Formula  Space group  Method  Average volume per atom [Å3/atom]
Tl2VCl6  I4/mmm, No. 139  r²SCAN+U+rVV10  25.0